DFT results

compound & symmetry & method & result \\
\hline
tetragonal NbSiTe & P4/nmm & r2SCAN+rVV10 & field gradient Vzz (Te) -4.37 ×10²¹ V/m²; field gradient's asymmetry (Te) 0.00 \\
BaMgO2 & P4/nmm & r²SCAN & field gradient Vzz (Ba) 6.01 ×10²¹ V/m²; field gradient's asymmetry (Ba) 0.00; quadrupole coupling size (Ba) 34.3 MHz; highest NQR line (Ba) 17.1 MHz; field gradient Vzz (Mg) 0.95 ×10²¹ V/m²; field gradient's asymmetry (Mg) 0.00 \\
La3NiGa3 & C2/m & r²SCAN & field gradient Vzz (Ni) 2.65 ×10²¹ V/m²; field gradient's asymmetry (Ni) 0.79; quadrupole coupling size (Ni) 10.4 MHz; highest NQR line (Ni) 5.70 MHz \\
CoRh2Zn & P4/mmm & r²SCAN & field gradient Vzz (Co) -1.70 ×10²¹ V/m²; field gradient's asymmetry (Co) 0.00; quadrupole coupling size (Co) 17.3 MHz; highest NQR line (Co) 3.70 MHz; field gradient Vzz (Rh) -1.25 ×10²¹ V/m²; field gradient's asymmetry (Rh) 0.00 \\
monoclinic Cs$_2$GeS$_3$ & C2/m & r2SCAN+rVV10 & field gradient Vzz (Ge) -9.38 ×10²¹ V/m²; field gradient's asymmetry (Ge) 0.83; quadrupole coupling size (Ge) 44.5 MHz; highest NQR line (Ge) 6.98 MHz \\
monoclinic Li$_2$BaGeTeS$_3$ & Cm & r2SCAN+rVV10 & field gradient Vzz (Te) 49.1 ×10²¹ V/m²; field gradient's asymmetry (Te) 0.03 \\
trigonal MnBPO$_4$(OH)$_2$ & P3$_2$21 & r2SCAN+U & field gradient Vzz (B) -0.35 ×10²¹ V/m²; field gradient's asymmetry (B) 0.83; quadrupole coupling size (B) 0.346 MHz; highest NQR line (B) 0.192 MHz; field gradient Vzz (P) -2.13 ×10²¹ V/m²; field gradient's asymmetry (P) 0.58 \\
La12Co6In & Im-3 & r²SCAN & field gradient Vzz (La) 7.10 ×10²¹ V/m²; field gradient's asymmetry (La) 0.94; quadrupole coupling size (La) 35.3 MHz; highest NQR line (La) 6.85 MHz; field gradient Vzz (Co) -3.50 ×10²¹ V/m²; field gradient's asymmetry (Co) 0.01 \\
tetragonal Heusler Rh$_2$CoSb & - & r²SCAN & field gradient Vzz (Rh) 3.91 ×10²¹ V/m²; field gradient's asymmetry (Rh) 0.00; field gradient Vzz (Co) -3.53 ×10²¹ V/m²; field gradient's asymmetry (Co) 0.00; quadrupole coupling size (Co) 35.9 MHz; highest NQR line (Co) 7.69 MHz \\
Ta8Tc & I4/mmm & r²SCAN & field gradient Vzz (Tc) 2.99 ×10²¹ V/m²; field gradient's asymmetry (Tc) 0.00; quadrupole coupling size (Tc) 9.32 MHz; highest NQR line (Tc) 1.55 MHz \\
monoclinic Ru$_2$Sb$_3$Te & Pm & r²SCAN & field gradient Vzz (Te) -16.0 ×10²¹ V/m²; field gradient's asymmetry (Te) 0.82 \\
triclinic AgPd(SO$_4$)$_2$ & P-1 & r²SCAN & field gradient Vzz (Ag) 3.46 ×10²¹ V/m²; field gradient's asymmetry (Ag) 0.32; field gradient Vzz (S) -2.92 ×10²¹ V/m²; field gradient's asymmetry (S) 0.71; quadrupole coupling size (S) 4.90 MHz; highest NQR line (S) 2.65 MHz \\